Calculated properties

* Ba2(BO3)Br in P-3m1: r²SCAN bromine 4p occupation number per atom 5.8, Br 4p-band center vs. VBM (occupied states) -2.31 eV
* cubic Nb$_{7}$Ni in #229, constrained to the V$_{7}$Ni lattice: PBEsol calculated energy band gap 0.00 eV
* RaHfS3 in Pm-3m: r2SCAN+rVV10 radium electric field gradient (V$_{zz}$) 0.00 ×10²¹ V/m², hafnium electric field gradient (V$_{zz}$) 0.00 ×10²¹ V/m², sulfur electric field gradient (V$_{zz}$) 1.93 ×10²¹ V/m², asymmetry parameter of the electric field gradient at S 0.00, magnitude of e²qQ/h at the S site 3.24 MHz, highest ν$_{NQR}$(S) 1.62 MHz
* triclinic C$_{8}$H$_{10}$Br$_{2}$Cl$_{4}$N$_{6}$O$_{2}$Pd in #2: HSE06 calculated minimum direct band gap 3.41 eV, calculated band gap in the presence of spin-orbit coupling 3.31 eV
* Na(110) [Im$\bar{3}$m]/Ta(110) [Im$\bar{3}$m] stack, coincidence cell 2: r2SCAN+rVV10 W$_{sep}$ 1.44 J/m^2, closest atomic contact across the interface 3.14 Å, junction contact potential -2.08 eV
* tetragonal NbFeRh$_{2}$ in #123: r²SCAN niobium electric field gradient (V$_{zz}$) -0.09 ×10²¹ V/m², asymmetry parameter of the electric field gradient at Nb 0.00, magnitude of e²qQ/h at the Nb site 0.732 MHz, highest ν$_{NQR}$(Nb) 0.122 MHz, iron electric field gradient (V$_{zz}$) 5.47 ×10²¹ V/m², asymmetry parameter of the electric field gradient at Fe 0.00
* monoclinic CaLaFeSnO$_{6}$ in #7: r2SCAN+U density ρ 6.01 g/cm³, decomposition energy ΔE$_{d}$ (compound minus competing phases) 30 meV per atom
* orthorhombic ordered Cs$_{0.5}$Rb$_{0.5}$Au in #38: r²SCAN calculated minimum direct band gap 0.37 eV, calculated band gap in the presence of spin-orbit coupling 0.31 eV
* Ta$_{4}$AlC$_{3}$(0001) [P6$_{3}$/mmc]/AlGaAs$_{2}$(112) [P$\bar{4}$m2] [zincblende (110)] stack: r2SCAN+rVV10 closest atomic contact across the interface 2.56 Å, interface dipole (ID) 0.698 eV
* monoclinic Ag$_{2}$Al$_{2}$GeO$_{6}$ in #12: HSE06 calculated energy band gap 3.00 eV
* tetragonal CsBa$_{2}$Nb$_{3}$O$_{10}$ in #123: r²SCAN elongation of the Wulff polyhedron 1, Wulff shape flatness 3.01, fraction of the Wulff shape covered by the predominant {hkl} family 60 %, area-weighted mean surface energy from the Wulff construction 0.475 J/m^2, formation energy of a 5-nanometer particle -2.978 eV per atom, ECS sphericity 0.74
* monoclinic Ni$_{3}$Pd$_{2}$Cu in #12: r²SCAN copper electric field gradient (V$_{zz}$) 1.80 ×10²¹ V/m², asymmetry parameter of the electric field gradient at Cu 0.59, magnitude of e²qQ/h at the Cu site 9.58 MHz, highest ν$_{NQR}$(Cu) 5.06 MHz
* orthorhombic CuIn$_{5}$ in #65: r²SCAN (remark: doubtful: the k-mesh, or the interpolation on it, may be too coarse) DOS near E$_{F}$ (about ±0.2 eV) 0.450 states/eV per atom
* normal spinel MgIn$_{2}$S$_{4}$: r²SCAN shear modulus μ 27.5 GPa, modulus of elasticity 73.3 GPa, Poisson ratio (ν) 0.33, density ρ 4.03 g/cm³, bulk modulus −V(∂P/∂V) 72.4 GPa, universal anisotropy factor A$_{U}$ 1.3; vs lab value: density 4.132 g/cm³ (spinel, X-ray density)
* ScAuIn in F-43m: PET-OMAD-S (machine-learned potential) v$_{L}$ (polycrystal) 3.740 km/s, transverse sound velocity v$_{t}$ of the polycrystalline aggregate 1.714 km/s, Debye temperature Θ$_{D}$ from the average sound velocity 204.0 K
* triclinic LiAg$_{2}$ZnCl$_{6}$ in #1: r²SCAN lithium electric field gradient (V$_{zz}$) 0.08 ×10²¹ V/m², asymmetry parameter of the electric field gradient at Li 0.34, magnitude of e²qQ/h at the Li site 0.075 MHz, highest ν$_{NQR}$(Li) 0.038 MHz, zinc electric field gradient (V$_{zz}$) 3.94 ×10²¹ V/m², asymmetry parameter of the electric field gradient at Zn 0.38